Simulation summary

SrSiSO2 (space group P4/mmm) | SevenNet-l3i5 (machine-learned potential) | cell volume: 67.54 Å³ | number of formula units Z: 1 | volume per atom: 13.51 Å³